DFT results

CoScTe (F-43m, No. 216) was studied in HSE06, where its calculated band gap equals 1.29 eV.

Within r2SCAN, the K3AuSn4(010) surface (Pmmn, No. 59) (top layer K, then Sn) is found to have an outer atoms move out from slab middle (K) of -0.35 Å.

Within r2SCAN, Y6TeS12 (R-3, No. 148) is found to have a volume of 23.9 Å³/atom.

Mg3PtO2(BO3)2 (C2/m, No. 12) (at 600 K) was studied in r2SCAN, where its frequency below which heat is carried in 100 nm grains (50%) equals 134 cm-1 and its frequency below which heat is carried in 100 nm grains (90%) equals 298 cm-1.